First-principles data

lithium barium antimonide LiBaSb in P6<sub>3</sub>/mmc, holes by HSE06 with spin–orbit coupling → highest power factor over relaxation time (300 K) 4.0 ×10¹⁰ W/(m K² s), highest power factor over relaxation time (600 K) 11 ×10¹⁰ W/(m K² s), highest power factor over relaxation time (900 K) 18 ×10¹⁰ W/(m K² s)